DFT results

With r²SCAN+rVV10, we obtain for Rb<sub>2</sub>FeCrSe<sub>4</sub> (space group Fddd) a magnetic moment of 0.00 μB per formula unit.
Calculations on BePO<sub>3</sub>F (space group P2<sub>1</sub>) with r²SCAN+rVV10 yield a magnetic moment of 0.00 μB per formula unit.
Calculations on Li<sub>5</sub>Ga<sub>2</sub> (space group R-3m) with PBE yield a magnetic moment of 0.00 μB per formula unit.
With PBEsol, we obtain for YPd<sub>6</sub>Pb (space group Fm-3m) a magnetic moment of 0.00 μB per formula unit.
With r2SCAN, we obtain for PbThF6 (space group P-6m2) a magnetic moment of 0.00 μB per formula unit.
Calculations on MoFeSn (space group F-43m) with r2SCAN yield a magnetic moment of 0.00 μB per formula unit.
Calculations on BaSr2Ti2VN6 (space group P21/m) with PBEsol yield a magnetic moment of 0.00 μB per formula unit.
With r2SCAN, we obtain for Ti2Tc (space group I4/mmm) a magnetic moment of 1.2 μB per formula unit.
Calculations on Nb<sub>5</sub>Mo<sub>4</sub>Fe (space group P4/mmm) with HSE06 yield a magnetic moment of 1.10 μB per formula unit.
Calculations on KMn<sub>2</sub>SnO<sub>6</sub> (space group Cmcm) with PBE yield a magnetic moment of 1.0 μB per formula unit.
Calculations on Cr<sub>4</sub>NiGaS<sub>8</sub> (space group F-43m) with vdW-DF (remark: other calculations of this phase find no net moment) yield a magnetic moment of 10.84 μB per formula unit.
With r²SCAN+rVV10, we obtain for Ba<sub>2</sub>Al<sub>2</sub>GeSi (space group Imm2) a magnetic moment of 0.00 μB per formula unit.
Calculations on Al<sub>2</sub>TeS<sub>2</sub> (space group Cc) with HSE06 yield a magnetic moment of 0.00 μB per formula unit.
With r2SCAN, we obtain for NaCu<sub>3</sub>MnS<sub>4</sub> (space group P-43m) a magnetic moment of 3.00 μB per formula unit.
With r2SCAN, we obtain for USiAs (space group P2<sub>1</sub>/m) a magnetic moment of 0.00 μB per formula unit.
Calculations on Ce<sub>2</sub>RhPt<sub>4</sub>Si<sub>3</sub> (space group P4/nmm) with r2SCAN (remark: the magnetic order is undecided) yield a magnetic moment of 0.61 μB per formula unit.